Calculated properties

- YNi4Si (Cmmm): DFT (LDA) unit cell volume (12 atoms) 152.3 Å³
- Ca3VO6 (Cmc21): DFT-r2SCAN cell volume V 564.4 Å³, number of formula units Z 4, volume per atom 14.11 Å³
- VMn2Sn (Fm-3m): MACE-MPA-0 (machine-learned potential) cell volume V (16 atoms) 224.6 Å³, volume per atom 14.04 Å³
- Sb2Sr2CaCu2O8 (I4/mmm): r²SCAN+rVV10 volume of the conventional unit cell 420.5 Å³, number of atoms in the cell 30
- W3MoO12 (Pmmm): MACE-MPA-0 (machine-learned potential) volume of the unit cell 229.8 Å³, number of formula units Z 1
- MAX-phase Ti2GaN: HSEsol volume of the conventional unit cell 99.76 Å³, number of atoms in the cell 8
- RbO4I (I41/a): DFT-PBEsol cell volume (Z = 4) 460.9 Å³
- La2CuTiS6 (Fm-3m): DFT-r2SCAN unit cell volume 820.1 Å³, number of formula units Z 4